{"formula": "Ni2PdZn8", "sg": "Cmmm", "xc": "r2SCAN", "CIELAB lightness": 79, "a* (CIELAB colour)": 8, "b* (CIELAB color)": 5, "CIELAB chroma": 9}
{"formula": "monoclinic Bi4Ti3O12", "case": "titanium antisite on the bismuth site, site 2a at 0.45 0.25 0.74", "xc": "r2SCAN with HSE06 band edges", "unpaired-electron count n_unp at a net charge of +1": 0.00, "unpaired-electron count n_unp at a net charge of 0": 1}
{"formula": "Sc3CoC4/GaN(10-10) metal-semiconductor junction", "xc": "r2SCAN with HSE06 band edges", "remark": "this method failed its lab check", "n-type SBH [eV]": 0.97, "p-type SBH [eV]": 2.18}
{"formula": "Pb4CdSTe4", "sg": "R3m, No. 160", "xc": "PET-OMAD-S (machine-learned potential)", "lowest optical-branch frequency at the BZ center (negative for an imaginary mode) [cm-1]": 30.81}
{"formula": "La2SbTe3 (100)", "sg": "P4/nmm, No. 129", "case": "11.1 Å film", "xc": "HSE06", "remark": "doubtful: it includes the strain energy of another functional's geometry", "surface energy [J m⁻²]": 0.76}
{"formula": "Ni", "sg": "P63/mmc", "case": "(10-11) surface, ending in half a plane of Ni over Ni and Ni", "xc": "r2SCAN", "mean of the two principal surface stresses (tension positive) [N/m]": 1.8}
{"formula": "TiIr4Al3", "sg": "I4/mmm, No. 139", "xc": "r2SCAN", "enthalpy of formation [eV/atom]": -1.04}
{"formula": "Ga0.633Au0.367Sb", "sg": "F-43m", "case": "random alloy", "xc": "r2SCAN+rVV10", "cell volume per atom [Å3/atom]": 28.5}
{"formula": "Ag7CrF12", "sg": "R-3, No. 148", "xc": "HSE06", "largest sphere-integrated Cr moment magnitude [μ_B]": 2.40, "largest sphere-integrated Ag moment magnitude [μ_B]": 0.21, "largest sphere-integrated F moment magnitude [μ_B]": 0.11}
{"formula": "CoBi3", "sg": "P2/c, No. 13", "case": "no spin", "xc": "r2SCAN+rVV10", "cell volume per atom [Å3/atom]": 27.6}
{"formula": "AgZnPS4", "sg": "Pna2_1, No. 33", "case": "valence-band holes", "xc": "r2SCAN + SOC", "Seebeck coefficient (1e+18 cm⁻³ doping, 900 K) [uV/K]": 750, "Seebeck coefficient (1e+19 cm⁻³ doping, 900 K) [uV/K]": 552, "Seebeck coefficient (1e+20 cm⁻³ doping, 900 K) [uV/K]": 356, "Seebeck coefficient (1e+21 cm⁻³ doping, 900 K) [uV/K]": 172}
{"formula": "CsReCl6", "sg": "C2/c", "xc": "r2SCAN+rVV10", "magnetic polarization J [T]": 0.11, "P(E_F) [%]": 100}
{"formula": "La2Pd9Ag", "sg": "P4/mmm", "xc": "r2SCAN", "remark": "metallic, and in good metals electrons carry most of the heat", "Pugh ratio (K/G)": 3.43, "longitudinal sound velocity [km/s]": 4.07, "shear-wave speed c_s [km/s]": 1.86, "average elastic wave velocity v_m [km/s]": 2.10, "Debye temperature [K]": 241, "minimum lattice thermal conductivity κ_min [W m-1 K-1]": 0.64}
{"formula": "LiBi2NbO6", "sg": "R3, No. 146", "xc": "PBEsol", "enthalpy of formation [eV/atom]": -1.96}
{"formula": "LiSrPO4", "sg": "P6_1, No. 169", "xc": "r2SCAN", "vibrational free energy at 50 K [meV per atom]": 84, "vibrational free energy at 100 K [meV per atom]": 83, "vibrational free energy at 200 K [meV per atom]": 74, "vibrational free energy at 298 K [meV per atom]": 59, "vibrational free energy at 600 K [meV per atom]": -21, "vibrational free energy at 1000 K [meV per atom]": -178}
{"formula": "GdSbS", "sg": "P4/nmm, No. 129", "xc": "r2SCAN", "Gd–S nearest-neighbor distance [Å]": 2.78, "minimum Sb–Sb interatomic distance [Å]": 2.89}
{"formula": "Ba7MnFe6F34", "sg": "C2/m", "xc": "r2SCAN+U", "rigidity modulus [GPa]": 25.3, "Young's modulus (Y) [GPa]": 66.2, "lateral contraction ratio ν": 0.31, "crystallographic density D_x [g cm⁻³]": 4.52, "hydrostatic bulk modulus [GPa]": 56.8, "universal elastic anisotropy index": 0.16}
{"formula": "Mg2Zn3S5", "sg": "R3m, No. 160", "case": "+3.38% shear strain between [1-100] and [11-20]", "xc": "PBEsol", "lowest optical-branch frequency at the BZ center (negative for an imaginary mode) [cm-1]": 44.07}
{"formula": "Y6Ir5Au", "sg": "Immm, No. 71", "case": "iridium-193 Mössbauer spectra", "xc": "r2SCAN", "site-averaged isomer shift δ_IS (rel. to Ir metal) [mm/s]": 1.50}
{"formula": "Zr5Ir", "sg": "C2/m, No. 12", "xc": "r2SCAN", "ρ × λ (worst axis) [×10⁻¹⁶ Ω m²]": 17.3}
{"formula": "CoSiN2", "sg": "P6_3/mmc, No. 194", "xc": "PBEsol", "enthalpy of formation [eV/atom]": 0.07}
{"formula": "tetragonal KN3", "xc": "r2SCAN", "ε_s": 5.2, "experimental value": "static permittivity 6.9"}
{"formula": "Zr2TaS6", "sg": "C2/m, No. 12", "case": "isolated sheet, 1 layer", "xc": "r2SCAN+D3(BJ)", "cleavage energy [J m⁻²]": 0.38}
{"formula": "Cs2RbK2CuSb2", "sg": "R-3m, No. 166", "xc": "r2SCAN+rVV10", "rigidity modulus [GPa]": 9.2, "Young's modulus (Y) [GPa]": 23.4, "lateral contraction ratio ν": 0.28, "crystallographic density D_x [g cm⁻³]": 4.00, "hydrostatic bulk modulus [GPa]": 17.5, "universal elastic anisotropy index": 3.2}